First-principles data

Compound & Symmetry & Functional & Result \\
\hline
ZrSiO$_4$ (100) [I4$_1$/amd] covered by Pt$_3$Te$_4$ (0001) [R$\bar{3}$m] & - & r²SCAN+rVV10 & closest atomic contact across the interface 3.15 angstrom; interface dipole barrier -0.11 eV \\
MnRuIrSn & F-43m & r2SCAN & per-atom electron population of the occupied Sn(5s) states 1.3; occupied Sn 5s band centre relative to E$_F$ -9.01 eV; per-atom electron population of the occupied Sn(5p) states 2.8; occupied Sn 5p band centre relative to E$_F$ -4.67 eV \\
rhombohedral Sc$_2$CuZn$_{16}$ & R3m, No. 160 & r2SCAN & ρλ product along the least favorable axis 20.6 ×10⁻¹⁶ Ω m² \\
trigonal ordered Cd$_{0.25}$Zn$_{0.75}$O & P3m1, No. 156 & the study of doping limits (r²SCAN, against HSE06's band edges) & n-type dopability limit below the conduction-band minimum (CBM) -1.76 eV; E$_{pin}$(p-type) − E$_{VBM}$ 0.33 eV \\